Computed values

HSE gives Na$_{2}$ZrS$_{3}$ (No. 11) a calculated minimum direct band gap of 2.27 eV.
r2SCAN+U predicts that CoCr$_{3}$O$_{6}$ (No. 148) has a calculated minimum direct band gap of 2.47 eV.